Calculated properties

## monoclinic CuSe3O9 [No. 9]
r2SCAN results
minimum selenium–oxygen bond distance d_min: 1.60 angstrom
minimum copper–oxygen bond distance d_min: 1.91 angstrom

## orthorhombic Ce2NiPdGe4 [No. 38]
r2SCAN results
minimum nickel–germanium bond distance d_min: 2.33 angstrom
minimum palladium–germanium bond distance d_min: 2.45 angstrom
minimum cerium–germanium bond distance d_min: 3.15 angstrom
minimum cerium–palladium bond distance d_min: 3.27 angstrom

## Eu2ZnO2BrCl [I4mm]
r2SCAN results
minimum zinc–oxygen bond distance d_min: 2.03 angstrom
minimum europium–oxygen bond distance d_min: 2.58 angstrom
minimum zinc–chlorine bond distance d_min: 2.69 angstrom
minimum zinc–bromine bond distance d_min: 3.00 angstrom

## triclinic C18H5F5 [No. 2]
r²SCAN+rVV10 results
minimum carbon–hydrogen bond distance d_min: 1.08 angstrom
NN C–C separation: 1.22 angstrom
minimum carbon–fluorine bond distance d_min: 1.32 angstrom

## rhombohedral BaSrNiGe [No. 160]
r²SCAN+rVV10 results
minimum nickel–germanium bond distance d_min: 2.45 angstrom
minimum strontium–germanium bond distance d_min: 3.16 angstrom
minimum barium–nickel bond distance d_min: 3.26 angstrom

## tetragonal RuIrGa2 [No. 123]
r2SCAN results
minimum ruthenium–gallium bond distance d_min: 2.58 angstrom
minimum iridium–gallium bond distance d_min: 2.63 angstrom

## orthorhombic ZrTi12Sn3 [No. 47]
r2SCAN results
NN Ti–Ti separation: 2.57 angstrom
minimum titanium–tin bond distance d_min: 2.91 angstrom
minimum zirconium–titanium bond distance d_min: 2.92 angstrom

## monoclinic Tl2Hg3Se4 [No. 15]
r²SCAN+rVV10 results
minimum mercury–selenium bond distance d_min: 2.49 angstrom
minimum thallium–selenium bond distance d_min: 3.07 angstrom

## hexagonal Ti5ZnAl3 [No. 193]
r2SCAN results
minimum titanium–aluminum bond distance d_min: 2.64 angstrom
NN Ti–Ti separation: 2.71 angstrom
NN Zn–Zn separation: 2.71 angstrom

## orthorhombic PaFeSi [No. 63]
r2SCAN results
minimum iron–silicon bond distance d_min: 2.34 angstrom
minimum protactinium–iron bond distance d_min: 2.42 angstrom

## rhombohedral SrRuF6 [No. 166]
r2SCAN results
minimum ruthenium–fluorine bond distance d_min: 1.92 angstrom
minimum strontium–fluorine bond distance d_min: 2.66 angstrom

## rhombohedral Rb6US6 [No. 148]
r²SCAN+rVV10 results
minimum uranium–sulfur bond distance d_min: 2.60 angstrom
minimum rubidium–sulfur bond distance d_min: 3.18 angstrom

## Fe2BiO [I41/amd]
r2SCAN results
minimum iron–oxygen bond distance d_min: 1.90 angstrom
minimum iron–bismuth bond distance d_min: 3.12 angstrom

## CsMnPO3F3 [C2221]
r²SCAN+U results
minimum phosphorus–oxygen bond distance d_min: 1.50 angstrom
minimum phosphorus–fluorine bond distance d_min: 1.56 angstrom
minimum manganese–fluorine bond distance d_min: 1.80 angstrom
minimum cesium–oxygen bond distance d_min: 3.03 angstrom
minimum cesium–fluorine bond distance d_min: 3.11 angstrom

## trigonal Ba3BiZr2O9 [No. 164]
r2SCAN results
minimum zirconium–oxygen bond distance d_min: 2.08 angstrom
minimum bismuth–oxygen bond distance d_min: 2.21 angstrom
minimum barium–oxygen bond distance d_min: 3.00 angstrom

## monoclinic C18H15BrO3 [No. 4]
r²SCAN+rVV10 results
minimum carbon–hydrogen bond distance d_min: 1.08 angstrom
minimum carbon–oxygen bond distance d_min: 1.20 angstrom
NN C–C separation: 1.34 angstrom
minimum carbon–bromine bond distance d_min: 1.90 angstrom

## monoclinic RbBSe3 [No. 14]
r²SCAN+rVV10 results
minimum boron–selenium bond distance d_min: 2.04 angstrom
minimum rubidium–selenium bond distance d_min: 3.48 angstrom

## orthorhombic ZrAl3 [No. 59]
r2SCAN results
NN Al–Al separation: 2.64 angstrom
minimum zirconium–aluminum bond distance d_min: 2.77 angstrom

## tetragonal Hf2AlGe4 [No. 115]
r2SCAN results
minimum aluminum–germanium bond distance d_min: 2.50 angstrom
NN Ge–Ge separation: 2.65 angstrom
minimum hafnium–germanium bond distance d_min: 2.77 angstrom

## Hf2AuC [Cmcm]
r2SCAN results
minimum hafnium–carbon bond distance d_min: 2.26 angstrom
NN Au–Au separation: 2.78 angstrom

## orthorhombic K2Pd3Se4 [No. 70]
r²SCAN+rVV10 results
minimum palladium–selenium bond distance d_min: 2.46 angstrom
minimum potassium–selenium bond distance d_min: 3.42 angstrom

## La3Ag4Zn4 [Immm]
r2SCAN results
NN Zn–Zn separation: 2.67 angstrom
minimum silver–zinc bond distance d_min: 2.69 angstrom
minimum lanthanum–zinc bond distance d_min: 3.15 angstrom

## monoclinic PaTe2I2 [No. 12]
r²SCAN+rVV10 results
NN Te–Te separation: 2.76 angstrom
minimum protactinium–iodine bond distance d_min: 3.13 angstrom

## ScPd3Ga [Cmcm]
r2SCAN results
minimum palladium–gallium bond distance d_min: 2.61 angstrom
minimum scandium–palladium bond distance d_min: 2.65 angstrom